[DFT (r2SCAN)] AgPd6Mg2 [No. 136]: E_hull = 12 meV/atom, cohesive energy (E_coh) = 3.85 eV atom⁻¹, N(EF) = 0.38 per eV per atom, unenhanced Sommerfeld coefficient γ = 8.19 mJ/(mol K²), theoretical density = 9.50 g/cm^3
[PBEsol+DMFT] Pd3ScB [No. 221]: Sommerfeld coefficient γ = 6.180 mJ/(mol K²)
[DFT (r2SCAN)] La2Ni16Ga [R3m]: E_hull = 36 meV/atom, cohesive energy (E_coh) = 4.65 eV atom⁻¹, N(EF) = 1.03 per eV per atom, unenhanced Sommerfeld coefficient γ = 46.0 mJ/(mol K²), theoretical density = 8.73 g/cm^3
[DFT (r2SCAN)] Ga3V2Ti4 [No. 12]: E_hull = 106 meV/atom, cohesive energy (E_coh) = 4.40 eV atom⁻¹, N(EF) = 0.71 per eV per atom, unenhanced Sommerfeld coefficient γ = 15.03 mJ/(mol K²), theoretical density = 5.97 g/cm^3
[r²SCAN+rVV10] rhombohedral antimony(III) telluride (Sb2Te3): vibrational entropy at 50 K = 48.0 J/(mol K), vibrational entropy at 100 K = 112.5 J/(mol K), vibrational entropy at 200 K = 192.5 J/(mol K), vibrational entropy at 298 K = 241.0 J/(mol K), vibrational entropy at 600 K = 327.5 J/(mol K), vibrational entropy at 1000 K = 391.0 J/(mol K); vs lab value: standard entropy = 56 cal/(mol K) (298 K)
[DFT (r2SCAN)] Ta2Mg3O8 [No. 15]: vibrational entropy at 50 K = 17 J/(mol K), vibrational entropy at 100 K = 57 J/(mol K), vibrational entropy at 200 K = 151 J/(mol K), vibrational entropy at 298 K = 234 J/(mol K), vibrational entropy at 600 K = 424 J/(mol K), vibrational entropy at 1000 K = 580 J/(mol K)
[r²SCAN+rVV10] Rb4HgBr7 [C2/m]: E_hull = 78 meV/atom, cohesive energy (E_coh) = 2.62 eV atom⁻¹, N(EF) = 0.05 per eV per atom, unenhanced Sommerfeld coefficient γ = 1.3 mJ/(mol K²), theoretical density = 3.99 g/cm^3, SOC-corrected formation energy = -1.412 eV atom⁻¹
[PBEsol+DMFT] Al3Ni2Ru [No. 123]: Sommerfeld coefficient γ = 5.244 mJ/(mol K²)